We ran PBEsol on PtPd₂Bi₃ (space group #167) and found that its cell volume V (hexagonal axes) is 802.1 Å³ and its number of atoms in the cell is 36.
We ran PBE on PbSi₂Ge₃ (space group #44) and found that its cell volume V (Z = 2) is 303.8 Å³.